Computed values

With mBEEF, we obtain for Ti4Pt4In2BiSb (I-4, no. 82) a calculated direct gap Eg,dir of 0.880 eV.
With r2SCAN meta-GGA, we obtain for KSnH (P21/m, no. 11) a calculated direct gap Eg,dir of 0.679 eV.
With HSEsol, we obtain for GaPSiS (P3m1, no. 156) a calculated direct gap Eg,dir of 2.674 eV.
With ωB97X, we obtain for WSnO4 (P213, no. 198) a calculated direct gap Eg,dir of 9.554 eV. When it is measured, the band gap is 2.7 eV (β (cubic), direct, approximate).
With mBJ, we obtain for Ge2Sb2Se5 (Cm, no. 8) (uniaxially strained by +1% along [100]) (remark: doubtful: the cells may differ in a second way, such as a distortion that only some of them made, so their differences needn't come from the stated change) a calculated direct gap Eg,dir of 0.219 eV.
With HSE06 hybrid DFT, we obtain for Ru2O3 (Immm) (remark: doubtful) a calculated direct gap Eg,dir of 0.365 eV.
With LAK, we obtain for Li3VSe2Te2 (Cmm2) (on the lattice of Li3NbSe2Te2) a calculated direct gap Eg,dir of 1.741 eV.
With sX-LDA, we obtain for B6As5Sb (Pm) (-2% biaxial strain in the (100) plane) a calculated direct gap Eg,dir of 1.305 eV.
With DFT (PBEsol), we obtain for Tl2ZrCl4IBr (Cm, no. 8) (biaxial ε∥ = +4.5%, (001) plane) a calculated direct gap Eg,dir of 2.579 eV.
With r2SCAN+D3(BJ), we obtain for Ca2MgO3 (Immm, no. 71) a calculated direct gap Eg,dir of 5.148 eV.
With HSE06+D3, we obtain for C2H6Hg (P21/c) (at 2 GPa) a calculated direct gap Eg,dir of 5.345 eV and a harmonic mean of the directional hole effective masses of 1.764 mₑ.
With HSE06 hybrid DFT, we obtain for Ba3Mg2Cu2As4 (P-3m1, no. 164) a calculated direct gap Eg,dir of 1.218 eV.